Calculated properties

AlRu₂Y₂ [Immm] by r2SCAN → vibrational entropy (50 K) 22.0 J/(mol K), vibrational entropy (100 K) 67.5 J/(mol K), vibrational entropy (200 K) 137.0 J/(mol K), vibrational entropy (298 K) 183.5 J/(mol K), vibrational entropy (600 K) 268.0 J/(mol K), vibrational entropy (1000 K) 331.5 J/(mol K)
OZr₆ [P3̄1m] by r2SCAN → vibrational entropy (50 K) 18.2 J/(mol K), vibrational entropy (100 K) 71.4 J/(mol K), vibrational entropy (200 K) 161.0 J/(mol K), vibrational entropy (298 K) 223.3 J/(mol K), vibrational entropy (600 K) 340.2 J/(mol K), vibrational entropy (1000 K) 427.7 J/(mol K)
Ba₂F₂O₂ [C2/m] by r2SCAN → vibrational entropy (50 K) 21.6 J/(mol K), vibrational entropy (100 K) 64.8 J/(mol K), vibrational entropy (200 K) 138.6 J/(mol K), vibrational entropy (298 K) 190.2 J/(mol K), vibrational entropy (600 K) 288.0 J/(mol K), vibrational entropy (1000 K) 363.0 J/(mol K)
Ca₂MnN₄W [Pmn2₁] by r2SCAN → vibrational entropy (50 K) 12.8 J/(mol K), vibrational entropy (100 K) 44.0 J/(mol K), vibrational entropy (200 K) 110.4 J/(mol K), vibrational entropy (298 K) 166.4 J/(mol K), vibrational entropy (600 K) 285.6 J/(mol K), vibrational entropy (1000 K) 382.4 J/(mol K)
AlIr₂O₁₂Sr₆ [C2/m] by r2SCAN → vibrational entropy (50 K) 32 J/(mol K), vibrational entropy (100 K) 128 J/(mol K), vibrational entropy (200 K) 328 J/(mol K), vibrational entropy (298 K) 487 J/(mol K), vibrational entropy (600 K) 813 J/(mol K), vibrational entropy (1000 K) 1071 J/(mol K)
Cu₃MnS₂Se₂ [C2] by r2SCAN → vibrational entropy (50 K) 43.2 J/(mol K), vibrational entropy (100 K) 108.0 J/(mol K), vibrational entropy (200 K) 212.0 J/(mol K), vibrational entropy (298 K) 284.0 J/(mol K), vibrational entropy (600 K) 418.4 J/(mol K), vibrational entropy (1000 K) 519.2 J/(mol K)
O₆RuTeZn [P4₂nm] by r2SCAN → vibrational entropy (50 K) 6.3 J/(mol K), vibrational entropy (100 K) 30.6 J/(mol K), vibrational entropy (200 K) 94.5 J/(mol K), vibrational entropy (298 K) 153.9 J/(mol K), vibrational entropy (600 K) 286.2 J/(mol K), vibrational entropy (1000 K) 394.2 J/(mol K)
MgAlON [Pca21] by r2SCAN → vibrational entropy (50 K) 0.8 J/(mol K), vibrational entropy (100 K) 6.4 J/(mol K), vibrational entropy (200 K) 27.2 J/(mol K), vibrational entropy (298 K) 49.6 J/(mol K), vibrational entropy (600 K) 104.8 J/(mol K), vibrational entropy (1000 K) 152.0 J/(mol K)
AlCdF₆Na [Pnma] by r2SCAN → vibrational entropy (50 K) 17.1 J/(mol K), vibrational entropy (100 K) 57.6 J/(mol K), vibrational entropy (200 K) 142.2 J/(mol K), vibrational entropy (298 K) 210.6 J/(mol K), vibrational entropy (600 K) 351.0 J/(mol K), vibrational entropy (1000 K) 462.6 J/(mol K)
potassium hexachloromanganate(IV) (K₂MnCl₆) [Fm3̄m] by r²SCAN+U → vibrational entropy (50 K) 62.1 J/(mol K), vibrational entropy (100 K) 145.8 J/(mol K), vibrational entropy (200 K) 269.1 J/(mol K), vibrational entropy (298 K) 351.0 J/(mol K), vibrational entropy (600 K) 503.1 J/(mol K), vibrational entropy (1000 K) 616.5 J/(mol K)
CeLa₃Na₄S₈ [R3̄m] by r²SCAN+rVV10 → vibrational entropy (50 K) 51 J/(mol K), vibrational entropy (100 K) 174 J/(mol K), vibrational entropy (200 K) 389 J/(mol K), vibrational entropy (298 K) 534 J/(mol K), vibrational entropy (600 K) 805 J/(mol K), vibrational entropy (1000 K) 1006 J/(mol K)
Co3N [P6322] by r2SCAN → vibrational entropy (50 K) 4.4 J/(mol K), vibrational entropy (100 K) 23.2 J/(mol K), vibrational entropy (200 K) 63.2 J/(mol K), vibrational entropy (298 K) 94.0 J/(mol K), vibrational entropy (600 K) 157.2 J/(mol K), vibrational entropy (1000 K) 206.4 J/(mol K)
ScCuSi [P-62m] by r2SCAN → vibrational entropy (50 K) 4.2 J/(mol K), vibrational entropy (100 K) 20.1 J/(mol K), vibrational entropy (200 K) 54.0 J/(mol K), vibrational entropy (298 K) 79.5 J/(mol K), vibrational entropy (600 K) 129.0 J/(mol K), vibrational entropy (1000 K) 166.5 J/(mol K)
InMgS₄Sc [Imma] by r2SCAN → vibrational entropy (50 K) 16.1 J/(mol K), vibrational entropy (100 K) 56.7 J/(mol K), vibrational entropy (200 K) 136.5 J/(mol K), vibrational entropy (298 K) 196.7 J/(mol K), vibrational entropy (600 K) 312.2 J/(mol K), vibrational entropy (1000 K) 399.7 J/(mol K)
Bi₂O₅Sr₂ [P2₁/c] by r2SCAN → vibrational entropy (50 K) 33.3 J/(mol K), vibrational entropy (100 K) 91.8 J/(mol K), vibrational entropy (200 K) 190.8 J/(mol K), vibrational entropy (298 K) 263.7 J/(mol K), vibrational entropy (600 K) 408.6 J/(mol K), vibrational entropy (1000 K) 520.2 J/(mol K); vs experiment: Bi2O5Sr2 (phase not stated): standard entropy 261.2 J/(mol K) (298.15 K, low-temperature heat capacity)
Au₂F₈Sr [I422] by r2SCAN → vibrational entropy (50 K) 47 J/(mol K), vibrational entropy (100 K) 119 J/(mol K), vibrational entropy (200 K) 235 J/(mol K), vibrational entropy (298 K) 322 J/(mol K), vibrational entropy (600 K) 496 J/(mol K), vibrational entropy (1000 K) 632 J/(mol K)
copper bismuthate (Bi₂CuO₄) [I4cm] by r2SCAN → vibrational entropy (50 K) 22.4 J/(mol K), vibrational entropy (100 K) 58.8 J/(mol K), vibrational entropy (200 K) 124.6 J/(mol K), vibrational entropy (298 K) 177.1 J/(mol K), vibrational entropy (600 K) 285.6 J/(mol K), vibrational entropy (1000 K) 371.7 J/(mol K)
Sb₄Zr₅ [P6₃/mcm] by r2SCAN → vibrational entropy (50 K) 36.0 J/(mol K), vibrational entropy (100 K) 120.6 J/(mol K), vibrational entropy (200 K) 249.3 J/(mol K), vibrational entropy (298 K) 333.9 J/(mol K), vibrational entropy (600 K) 486.9 J/(mol K), vibrational entropy (1000 K) 601.2 J/(mol K)
pyrite-type osmium ditelluride (OsTe2) by r2SCAN → vibrational entropy (50 K) 7.5 J/(mol K), vibrational entropy (100 K) 31.5 J/(mol K), vibrational entropy (200 K) 72.9 J/(mol K), vibrational entropy (298 K) 100.5 J/(mol K), vibrational entropy (600 K) 151.5 J/(mol K), vibrational entropy (1000 K) 189.3 J/(mol K)
W3Ni3C [Fd-3m] by r2SCAN → vibrational entropy (50 K) 15.4 J/(mol K), vibrational entropy (100 K) 58.8 J/(mol K), vibrational entropy (200 K) 137.9 J/(mol K), vibrational entropy (298 K) 195.3 J/(mol K), vibrational entropy (600 K) 308.7 J/(mol K), vibrational entropy (1000 K) 395.5 J/(mol K)
FO₄PTi [C2/c] by r2SCAN → vibrational entropy (50 K) 5.6 J/(mol K), vibrational entropy (100 K) 23.8 J/(mol K), vibrational entropy (200 K) 69.3 J/(mol K), vibrational entropy (298 K) 110.6 J/(mol K), vibrational entropy (600 K) 205.8 J/(mol K), vibrational entropy (1000 K) 287.0 J/(mol K)
OSe₃Te [P1] by r²SCAN+rVV10 → vibrational entropy (50 K) 34.5 J/(mol K), vibrational entropy (100 K) 78.5 J/(mol K), vibrational entropy (200 K) 143.5 J/(mol K), vibrational entropy (298 K) 187.0 J/(mol K), vibrational entropy (600 K) 270.0 J/(mol K), vibrational entropy (1000 K) 332.5 J/(mol K)
SSeSi [P2₁/c] by r²SCAN+rVV10 → vibrational entropy (50 K) 12.0 J/(mol K), vibrational entropy (100 K) 30.6 J/(mol K), vibrational entropy (200 K) 61.8 J/(mol K), vibrational entropy (298 K) 85.2 J/(mol K), vibrational entropy (600 K) 132.9 J/(mol K), vibrational entropy (1000 K) 170.1 J/(mol K)
CaCoMg₁₄O₁₆ [P4/mmm] by r²SCAN+U → vibrational entropy (50 K) 6 J/(mol K), vibrational entropy (100 K) 54 J/(mol K), vibrational entropy (200 K) 259 J/(mol K), vibrational entropy (298 K) 470 J/(mol K), vibrational entropy (600 K) 947 J/(mol K), vibrational entropy (1000 K) 1338 J/(mol K)